First-principles data

compound, space group, theory, volume [Å³/atom]
Cs2Hg3Sn2, "I213, #199", GGA-PBE, 45.5